DFT results

HSE06 hybrid DFT predicts that triclinic MnO8P2Rb (space group P-1) has a sizes of the largest moments within atomic spheres (Mn) of 2.61 μB and a sizes of the largest moments within atomic spheres (O) of 0.27 μB.